Simulation summary

According to PET-OMat-S (machine-learned potential), Al5AgNi4 (P4/mmm) has a unit cell volume of 129.0 Å³ and a number of atoms in the cell of 10.

At the PET-OMAD-S (machine-learned potential) level, PdLi2 (R3m) shows a unit cell volume (hexagonal axes) of 136.0 Å³ and a number of formula units Z of 3.

At the r²SCAN level, caesium tungstate (Cs2WO4) (Pnma) shows a unit cell volume (Z = 4) of 657.7 Å³.

At the PBE level, IrPd3Si4 (Pm) shows a cell volume V (8 atoms) of 119.2 Å³.

At the PET-MAD-S 1.6 (machine-learned potential) level, Ca2N (R-3m) shows a cell volume (hexagonal axes, Z = 3) of 214.5 Å³.

According to PBEsol, Hf4Se (I-42d) has a cell volume of 412.5 Å³ and a number of formula units Z of 4.

According to PET-MAD-S 1.6 (machine-learned potential), Zn6SeTe5 (Pmm2) has a unit cell volume (12 atoms) of 330.1 Å³.

At the PBEsol level, CuNiLaSi2 (P4/nmm) shows a unit-cell volume of 160.9 Å³ and a number of atoms in the cell of 10.

According to rev-vdW-DF2, Sn2HfS5Se (Cm) has a cell volume of 423.5 Å³ and a number of formula units Z of 2.

At the PBEsol level, W3NbCN3 (Amm2) shows a unit cell volume of 164.0 Å³ and a number of atoms in the cell of 16.

According to r²SCAN, Ta3Sb (Pm-3m) has a unit-cell volume of 73.77 Å³ and a number of atoms in the cell of 4.

According to PBE, CaGeCS (Pmm2) has a volume of the unit cell of 81.24 Å³ and a number of atoms in the cell of 4.

At the r²SCAN level, MgAg2SiSeS3 (Cm) shows a volume of the unit cell (Z = 2) of 359.7 Å³.

According to SevenNet-l3i5 (machine-learned potential), RuHfPb2O6 (Fm-3m) has a cell volume V of 537.0 Å³, a number of atoms in the cell of 40 and a volume per atom of 13.43 Å³.

According to r²SCAN+rVV10, Al2CuSiTe6 (P1) has a unit cell volume (20 atoms) of 613.4 Å³.

According to TPSS, In2ZrSi (I4/mmm) has a unit cell volume (8 atoms) of 160.0 Å³ and a volume per atom of 20.00 Å³.